DFT results

We ran r2SCAN+rVV10 on tetragonal CsZnIn2Cl5 in I4/mcm, No. 140 and found that its distance to the convex hull is 9 meV/atom, its cohesive energy of the solid is 3.07 eV atom⁻¹ and its mass density is 3.90 g cm⁻³.

When D019 Fe3Ge in P63/mmc (double counting: fixed, kelvin: 600, wavelength: 555) is calculated with r2SCAN+DMFT at 600 K with a fixed double counting, the PM-phase bandgap Eg in the DMFT calculation of optical spectra is 0.0 eV, the reflectivity at 555 nm (DMFT) is 56 %, the DMFT absorption coefficient at 555 nm is 75.6 per μm, the optical spectral weight ratio SW_DMFT/SW_band (0.5 eV cutoff) is 76 %, the solar absorptance αs of the smooth metallic surface (DMFT) is 39 % and the daylight transmittance of a 10 nm film of the metal from dynamical mean-field theory is 24 %.

We ran HSE06 hybrid DFT on O_{C} in hexagonal ZrTaAlC in P63mc, No. 186 (doped with 5.56% oxygen) and found that its DOS within ~0.4 eV of EF is 0.264 states/eV per atom.

When orthorhombic Nb3SiC in Cmcm, No. 63 is calculated with r2SCAN+rVV10, the photon-energy span of the hyperbolic band is 0.00 eV, the C* (CIE L*C*h) is 3, the CIE L* is 78, the CIELAB red–green component is 0.00, the b* is 3 and the plasma energy (minimum over polarisation directions) is 2.86 eV.

We ran r2SCAN meta-GGA on monoclinic Ag2CdSiS2Se2 in C2, No. 5 and found that its calculated smallest valence-to-conduction band gap at the same k-point is 1.225 eV.

We ran HSE06 hybrid DFT on the interface of Sc3Si5(11-20) on Si(001) (remark: an idealized interface; the same calculation in r2SCAN failed its lab check) and found that its electron barrier height is 0.14 eV and its p-type Schottky barrier height is 1.01 eV.

When tetragonal Sc3MgCu2 in P4/mmm, No. 123 is calculated with r2SCAN meta-GGA, the Sc 3d PDOS at EF (states/eV/Sc atom) is 0.85 and the Cu 3d PDOS at EF (states/eV/Cu atom) is 0.11.

When the (110) surface of BaPt2Si2 in C2/c (ending in Ba over Si) is calculated with r2SCAN meta-GGA, the outward shift δz of outer Ba atoms with respect to mid-slab is -0.10 Å.

When LuScSi2 in Amm2 is calculated with HSE06 hybrid DFT (remark: without LO-TO splitting), the highest Γ-point phonon frequency is 385 cm^-1.

We ran r2SCAN+rVV10 on Cs3FeS3 in Cmce and found that its dNN(Fe–S) is 2.25 Å and its dNN(Cs–S) is 3.40 Å.

We ran r2SCAN meta-GGA on cubic Li2PdAl in F-43m, No. 216 and found that its Bader volume averaged over Li sites is 3.4 Å³, its Bader volume averaged over Pd sites is 34.3 Å³ and its Bader volume averaged over Al sites is 14.8 Å³.

When orthorhombic CrRh in Pmma, No. 51 is calculated with r2SCAN meta-GGA, the ε″ (interband, 0.5 eV) is 110, the ε″ (interband, 0.75 eV) is 76, the ε″ (interband, 1 eV) is 60, the ε″ (interband, 1.25 eV) is 59, the ε″ (interband, 1.5 eV) is 45 and the ε″ (interband, 2 eV) is 28.

When rhombohedral Mg8Mn3O11 in R-3m, No. 166 is calculated with r2SCAN+U, the upper limit of the phonon spectrum is 695 cm^-1, the highest LO phonon frequency at Γ is 691 cm^-1, the DOS-weighted average phonon frequency ωav is 361 cm^-1, the TD derived from the average phonon frequency is 693 K, the width of the largest phonon bandgap is 0 cm^-1 and the zero-point vibrational energy is 67.2 meV/atom.

We ran HSE06 hybrid DFT on Rh_{Zr} in melt-quenched amorphous ZrO2 (avg. over sites) (remark: this method missed its lab check; a learned potential made the glass) and found that its vertical defect level above Ev, charge state -1 to 0 is 1.04 eV, its energy separation from the vertical -1 → 0 level up to the conduction band edge is 4.16 eV, its vertical defect level above Ev, charge state -1 to -2 is 5.04 eV, its energy separation from the vertical -1 → -2 level up to the conduction band edge is 0.16 eV, its vertical defect level above Ev, charge state -2 to -1 is 1.88 eV and its energy separation from the vertical -2 → -1 level up to the conduction band edge is 3.33 eV.

We ran r2SCAN+U on monoclinic Ba5V5O14 in C2/m, No. 12 and found that its electron density-of-states effective mass is 8.3 m_e, its NC (300 K) is 6e+20 per cm³, its E(next same-spin CB) − E(lowest CB) is 0.00 eV, its absolute energy difference between the majority- and minority-spin conduction band edges is 0.47 eV, its hole effective mass is 2.6 m_e and its m*_DOS,h is 1.8 m_e.

When Re(0001) bonded to Al-terminated 211 MAX-structured Ti2AlC(0001) is calculated with r2SCAN+rVV10 (remark: this method failed its lab check), the work of separation is 4.06 J m⁻², the metal–substrate work of adhesion Wa (not exceeding 2σ_metal) is 4.06 J m⁻² and the equilibrium wetting angle θeq is 75 °.